- CuCoNb6 (Pm-3): WC unit cell volume 129.1 Å³, number of atoms in the cell 8, volume per atom 16.13 Å³
- hexagonal FeTe: PBE+D2 volume of the unit cell (Z = 2) 73.13 Å³
- Pt5Ni5La2 (Pmmm): DFT (r2SCAN) conventional cell volume (Z = 1) 199.1 Å³
- AlTi2C (R-3m): PET-OMat-S (machine-learned potential) unit cell volume (hexagonal axes) 168.7 Å³, number of atoms in the cell 12, volume per atom 14.06 Å³
- IrCo3W2 (R-3m): PET-OMat-S (machine-learned potential) volume of the conventional unit cell (hexagonal axes, Z = 3) 232.5 Å³
- NbHfLuO6 (Cm): DFT (r2SCAN) conventional cell volume (18 atoms) 209.2 Å³
- Pb3S2Se (C2/c): DFT-PBEsol unit-cell volume 638.9 Å³, number of formula units Z 4
- IrSrBa2O6 (Fm-3m): SevenNet-0 (machine-learned potential) (remark: not the ground state) unit cell volume 652.0 Å³, number of atoms in the cell 40
- MoSTe (R3m): PBE+D3(BJ) unit cell volume (hexagonal axes) 183.4 Å³, number of atoms in the cell 9, volume per atom 20.38 Å³
- Al2Ti6H (Fm-3m): DFT (r2SCAN) cell volume V 532.1 Å³, number of formula units Z 4
- Zr2Rh12AlGa (I4/mmm): DFT-PBEsol unit cell volume 456.8 Å³, number of formula units Z 2, volume per atom 14.28 Å³
- Ga3V12Ge (Pmmm): DFT (r2SCAN) unit-cell volume 214.7 Å³, number of atoms in the cell 16
- Sn2Cd3SeTe4 (I4mm): SevenNet-0 (machine-learned potential) unit cell volume 590.2 Å³, number of atoms in the cell 20
- Al4CoFeMn2 (C2/m): DFT (r2SCAN) unit cell volume (16 atoms) 205.4 Å³, volume per atom 12.84 Å³
- Li2Ba2STeF2 (P4mm): PET-MAD-S 1.6 (machine-learned potential) unit cell volume (8 atoms) 178.3 Å³
- Cu2BaP2 (I4/mmm): DFT-PBEsol unit cell volume 183.8 Å³, number of formula units Z 2